DFT results

Q: What does DFT (r2SCAN) give for half-Heusler NbRuSb (F-43m, no. 216) ((001) plane strained biaxially by -3.6%)?
A: The energy relative to the unstrained cell is 48.88 meV/atom and the mean in-plane stress, positive in tension is -11.26 GPa.

Q: What does DFT-PBEsol give for Al5P2AsSb2 (R3m) (-3% biaxial strain in the (0001) plane)?
A: The energy relative to the unstrained cell is 20.29 meV/atom and the mean in-plane stress, positive in tension is -4.381 GPa.

Q: What does MACE-MPA-0 (machine-learned potential) give for LaCrCl2F4 (I4/mmm, no. 139) ((001) plane strained biaxially by +1%)?
A: The energy relative to the unstrained cell is 2.605 meV/atom and the mean in-plane stress, positive in tension is 1.701 GPa.

Task: estimate the PET-OMat-S (machine-learned potential) result for Fe3GaN (Cmcm, no. 63) ((001) plane strained biaxially by +1.5%).
Answer: energy relative to the unstrained cell 3.374 meV/atom and mean in-plane stress, positive in tension 3.149 GPa

Task: estimate the DFT (r2SCAN) result for chalcopyrite CuInSe2 (I-42d, no. 122) (-1.6% [110] uniaxial strain).
Answer: energy relative to the unstrained cell 1.283 meV/atom and uniaxial stress, positive in tension -1.052 GPa

Task: estimate the DFT-PBEsol result for Cs2CaCl2I2 (I4/mmm, no. 139) (+3% [100] uniaxial strain).
Answer: energy relative to the unstrained cell 3.407 meV/atom and uniaxial stress, positive in tension 0.890 GPa

Q: What does hybrid DFT (HSE06) give for CoRu5Sn6 (C2/m, no. 12) ((001) plane strained biaxially by -2.4%) (remark: doubtful: the reference from which the result counts may be unsound)?
A: The energy relative to the unstrained cell is -4.163 meV/atom.

Task: estimate the PET-OMat-S (machine-learned potential) result for Mg3Hg2STe4 (R3m, no. 160) (+3% [1-100] uniaxial strain, lateral dimensions fixed).
Answer: energy relative to the unstrained cell 5.268 meV/atom and uniaxial stress, positive in tension 1.643 GPa

Task: estimate the DFT-PBEsol result for MgZnTe2 (P-4m2, no. 115) (under biaxial strain of -2.25% in the (001) plane, other dimensions fixed).
Answer: energy relative to the unstrained cell 9.247 meV/atom and mean in-plane stress, positive in tension -2.264 GPa

Task: estimate the GFN1-xTB (tight binding) result for HgPb3Se2Te2 (Cmmm, no. 65) ((010) plane strained biaxially by -2.4%).
Answer: energy relative to the unstrained cell 26.55 meV/atom and mean in-plane stress, positive in tension -6.869 GPa

Q: What does DFT (LDA) give for SnSSe (P63mc, no. 186) ((0001) plane strained biaxially by +3%)?
A: The energy relative to the unstrained cell is 17.04 meV/atom and the mean in-plane stress, positive in tension is 3.728 GPa.

Task: estimate the BEEF-vdW result for YHf2Al4 (I4/mmm) (+0.8% biaxial strain in the (001) plane).
Answer: energy relative to the unstrained cell 1.560 meV/atom and mean in-plane stress, positive in tension 1.561 GPa